Within r2SCAN meta-GGA, AgAuTe2 in P4/mmm, No. 123 is found to have a 450 nm reflectance of 52 %, a 550 nm reflectance of 39 %, a 633 nm reflectance of 55 % and a 650 nm reflectance of 69 %.